Calculated properties

## intermetallic Pt4NaNi11 in Ama2, no. 40, large pair separation
DFT-PBEsol results
density of states within about 0.4 eV of the Fermi level: 1.418 states/eV per atom
spin polarisation near the Fermi level: -50.60 %
net spin moment of the cell: 17.06 μB
largest spin moment on one atom: 0.813 μB
interaction energy of the pair (negative for attraction): 0.013 eV

## Nb3TaC2N2 in P-6m2, no. 187, neutral interstitial O, 32 atoms per supercell
vdW-DF-cx results
density of states within about 0.4 eV of the Fermi level: 0.357 states/eV per atom

## MgAu7Al2 in Fmmm, Li substituting for Au (11-fold site), 1 in 21
DFT-PBEsol results
density of states within about 0.4 eV of the Fermi level: 0.296 states/eV per atom

## ordered Cu5Al0.5In0.5 in P-62m, no. 189
optB86b-vdW+SOC results
density of states within about 0.4 eV of the Fermi level: 0.284 states/eV per atom

## AlIn5P3Sb3 in Amm2, no. 38, under uniaxial strain of +1.6% in the [010] direction
DFT-r2SCAN results
density of states within about 0.4 eV of the Fermi level: 0.344 states/eV per atom
energy relative to the unstrained cell: 2.175 meV/atom
uniaxial stress, positive in tension: 1.717 GPa

## discandium carbide in P-3m1, no. 164
DFT-HSE06 results
density of states within about 0.4 eV of the Fermi level: 0.547 states/eV per atom

## intermetallic Nb2VPt in P4_2/mmc, no. 131, Zr replacing vanadium, 1 out of 8
DFT-r2SCAN results
remark: doubtful
density of states within about 0.4 eV of the Fermi level: 0.853 states/eV per atom
spin polarisation near the Fermi level: 5.88 %
largest spin moment on one atom: 1.705 μB

## tantalum niobium molybdenum phosphide Ta2Nb2MoP5 in P-6m2, no. 187, under uniaxial strain of -0.75% in the [11-20] direction
DFT-r2SCAN results
density of states within about 0.4 eV of the Fermi level: 0.286 states/eV per atom
energy relative to the unstrained cell: 0.689 meV/atom
uniaxial stress, positive in tension: -1.862 GPa

## Ta4CrW3N4 in I4mm, +3% biaxial strain in the (001) plane, other dimensions held
v2-sregTM results
density of states within about 0.4 eV of the Fermi level: 0.331 states/eV per atom

## intermetallic TaNiCu4 in F-43m, no. 216
optB88-vdW results
density of states within about 0.4 eV of the Fermi level: 0.496 states/eV per atom

## CrB-type NbB in Cmcm, Mg substituting for Nb, 1 in 14
DFT-r2SCAN results
density of states within about 0.4 eV of the Fermi level: 0.253 states/eV per atom

## intermetallic SrZnBi2 in I4/mmm, no. 139
optB88-vdW results
remark: doubtful
density of states within about 0.4 eV of the Fermi level: 0.235 states/eV per atom